Simulation summary

| Crystal | Space group | Functional | Mean Li Bader volume [Å³] | Mean Ge Bader volume [Å³] | Mean W Bader volume [Å³] | Mean O Bader volume [Å³] |
|---|---|---|---|---|---|---|
| Li2GeWO6 | No. 146 | DFT (r2SCAN) | 3.2 | 6.3 | 8.8 | 13.5 |